Computed values

Compound; Symmetry; Case; Theory; Remark; CBM effective mass [m0]
Ba₂NCl; R3m, #160; -; r2SCAN+rVV10; -; 0.70
RbH₂PO₄·H₂O; P2₁/c, #14; -; DFT-r2SCAN; -; 0.51
K4Be4AsP3; Imm2; -; HSE12; doubtful; 0.43
Ca₂PdO₃; Immm, #71; -; DFT-r2SCAN; -; 0.50
RbCuCl₂F; I4/mcm, #140; -; DFT-r2SCAN; -; 2.60
Tl₂VSe₂F; P2₁/m, #11; -; DFT-r2SCAN; -; 3.40
C₆H₁₂Ga₄O₁₈P₆; P-1, #2; -; r2SCAN+rVV10; -; 0.82
K2AcLaS4; P2/m; -; DFT-HSE06; doubtful; 0.62
AgSn₂(PO₄)₃; R-3, #148; -; DFT-r2SCAN; -; 0.49
orthorhombic NaTaO₃; Pnma, #62; carriers: electrons; HSE06 with spin-orbit coupling where it matters, over all directions; -; 0.54
Ag₂CdSnSeS₃; Cm, #8; -; r2SCAN+rVV10; -; 0.12
BeHg₂Zn₂Se₅; I-4m2, #119; -; DFT-PBEsol; -; 0.05
rock-salt LuN; -; -; DFT-r2SCAN; -; 0.18
Mg₂ScVO₆; R3, #146; -; DFT-HSE06; -; 3.45
IrPS; P2₁3, #198; -; DFT-r2SCAN; -; 0.60
Na₄TeO₅; I4, #79; -0.5% isotropic strain within the (110) plane; HLE16; -; 0.97
SrAl2B28; P1; -; DFT-r2SCAN; -; 1.00
Ba₃Ca₂SnS₆; C2, #5; -; GAM; doubtful; 0.56
InGa₅Al₂As₈; R3m, #160; -; DFT-r2SCAN; -; 0.06
C7H6O2; P21/c; -; r2SCAN+rVV10; -; 17.00
AlN; Fm-3m, #225; +0.75% uniaxial strain parallel to [001]; DFT-PBEsol; -; 0.39
CsK2CuS2; Pnnm; -; r2SCAN+rVV10; -; 0.52
Y₂NBrCl₂; C2/m, #12; -; r2SCAN+rVV10; -; 2.00
BTe₃O₃F₁₅; P6₃/m, #176; biaxially strained by +3% in the (0001) plane, cell otherwise fixed; r2SCAN+D3(BJ); -; 1.21